Calculated properties

When Ag2CdSiTe3S (Cm) is calculated with r2SCAN and r2SCAN+rVV10, the n for E ∥ (θ = 72° from z, φ = 180° from x) is 2.800, the n$_{b}$ is 2.945 and the n for E ∥ (θ = 18° from z, φ = 0° from x) is 2.950.

When Ag$_{4}$LiI$_{5}$ (silver lithium iodide) (R$\bar{3}$m, rhombohedral) is calculated with EV93, the electron effective mass m* is 0.36 m0.

When electrons in Rb$_{2}$Hg$_{2}$PdCl$_{8}$ (rubidium mercury palladium chloride) (C2/m, monoclinic) is calculated with HSE06+SOC, the S at carrier concentration 1e+18 cm⁻³ and T = 600 K is -724 μV K⁻¹, the S at carrier concentration 1e+19 cm⁻³ and T = 600 K is -526 μV K⁻¹, the S at carrier concentration 1e+20 cm⁻³ and T = 600 K is -326 μV K⁻¹ and the S at carrier concentration 1e+21 cm⁻³ and T = 600 K is -119 μV K⁻¹.

We ran r2SCAN+SOC on holes in AgAuCl$_{4}$ (silver gold chloride) (C2/c, monoclinic) (remark: The undoped crystal's own electrons and holes change the coefficient by 10 μV/K or more up to 10¹⁸ per cm³ at 600 K and up to 10¹⁹ at 900 K, and the second set's often at heavier doping and lower temperature too. Those values, of which some even have their sign reversed, hang on the gap, and on giving electrons and holes the same relaxation time. r2SCAN usually makes a gap too narrow. HSE06 gives these bands a gap of 1.83 eV) and found that its S at carrier concentration 1e+19 cm⁻³ and T = 900 K is 242 μV K⁻¹, its S at carrier concentration 1e+20 cm⁻³ and T = 900 K is 389 μV K⁻¹ and its S at carrier concentration 1e+21 cm⁻³ and T = 900 K is 203 μV K⁻¹.